## tetragonal Th2CuAgAs2O2 (space group P-4m2)
r2SCAN results
unit cell volume: 140.1 Å³
number of atoms in the cell: 8

## orthorhombic Ba4Pd (space group Cmcm)
r2SCAN results
unit cell volume (Z = 4): 1051 Å³

## monoclinic C18H16N4O (space group C2/c)
r2SCAN+rVV10 results
unit cell volume: 1437 Å³
number of formula units Z: 4

## rhombohedral Cs4SnGeCl12 (space group R-3m)
PET-OMat-S (machine-learned potential) results
unit cell volume (hexagonal axes): 1825 Å³
number of atoms in the cell: 54

## anti-Ruddlesden-Popper Ca4Sb2O
r2SCAN+rVV10 results
unit cell volume (14 atoms): 353.2 Å³
volume per atom: 25.23 Å³

## tetragonal AgCuCdSiSe4 (space group I-4)
LDA results
unit cell volume (16 atoms): 366.3 Å³

## monoclinic PtPdCo2Si4 (space group Pm)
MACE-MPA-0 (machine-learned potential) results
unit cell volume (Z = 1): 106.9 Å³
volume per atom: 13.36 Å³

## cubic ThPt3 (space group Pm-3m)
PBE results
unit cell volume: 76.08 Å³
number of formula units Z: 1

## K2Hg3Sn2S8 (space group Aea2)
r2SCAN+rVV10 results
unit cell volume: 1624 Å³
number of formula units Z: 4

## trigonal NaAgBaFeV2O8 (space group P3m1)
MACE-MPA-0 (machine-learned potential) results
unit cell volume: 204.2 Å³
number of formula units Z: 1

## triclinic Ca8Cr3RhV4O24 (space group P-1)
r2SCAN+U results
unit cell volume: 428.0 Å³
number of formula units Z: 1

## hexagonal GaVO3 (space group P6_3/mmc)
r2SCAN+U results
unit cell volume: 103.8 Å³
number of formula units Z: 2
volume per atom: 10.38 Å³

## cubic MoCl6 (space group Im-3m)
rev-vdW-DF2 results
unit cell volume (14 atoms): 474.6 Å³

## K2NaLiSSe (space group Pmm2)
vdW-DF-C09 results
unit cell volume: 149.2 Å³
number of atoms in the cell: 6

## tetragonal TaFe2Al (space group P4/mmm)
HSE06 results
unit cell volume (4 atoms): 50.93 Å³

## β-InGaO3
PET-OMat-S+D3(BJ) (machine-learned potential) results
unit cell volume (20 atoms): 252.5 Å³

## orthorhombic CoCuAg8 (space group Cmmm)
r2SCAN+rVV10 results
remark: not the ground state
unit cell volume (20 atoms): 318.3 Å³

## rhombohedral NiRhF6 (space group R-3)
r2SCAN results
unit cell volume (hexagonal axes): 282.0 Å³
number of atoms in the cell: 24

## trigonal InGaSe2 (space group P-3m1)
PBE+D3(BJ) results
unit cell volume: 430.9 Å³
number of formula units Z: 4
volume per atom: 26.93 Å³

## diamond cubic elemental silicon (space group Fd-3m)
PBEsol results
unit cell volume: 160.6 Å³
number of atoms in the cell: 8
volume per atom: 20.08 Å³

## cubic RbPN2 (space group Fd-3m)
r2SCAN results
unit cell volume (32 atoms): 416.8 Å³

## CrGaS2Cl2 (space group Pmm2)
rev-vdW-DF2 results
unit cell volume (6 atoms): 121.5 Å³

## tetragonal ZnAgVO4 (space group I-4)
r2SCAN results
unit cell volume (Z = 2): 211.3 Å³

## orthorhombic Na2HgGeO4 (space group Pmm2)
revPBE results
unit cell volume (8 atoms): 102.4 Å³
volume per atom: 12.80 Å³